Simulation summary

At the r²SCAN+rVV10 level, CrP2Se6 (R3) shows a total magnetic moment per atom of 0.22 μB/atom.